Calculated properties

tetragonal barium dioxide (I4/mmm), +0.75% uniaxial strain along [001]
functional: r2SCAN+D3(BJ)-ATM
static permittivity: 13.7
experiment: unstrained BaO2 (C11, I4/mmm): static permittivity = 10.7 (at 2 MHz)

corundum-type In2O3 (R-3c), +0.75% biaxial strain in the (11-20) plane
functional: PBEsol
remark: doubtful
static permittivity: 13.4

SrAg2SiSeS3 (P1)
functional: r²SCAN
static permittivity: 13.0

MgCoCr4O8 (I-4m2)
functional: r2SCAN+U and HSE06
static permittivity: 9.1